First-principles data

| Compound | Symmetry | Method | Result |
|---|---|---|---|
| MgHgSe2 | P-4m2 | DFT (PBEsol) | volume of the unit cell (4 atoms) 110.0 Å³ |
| Au2InGa2 | P63/mmc | DFT (PBEsol) | volume of the unit cell (10 atoms) 199.5 Å³ |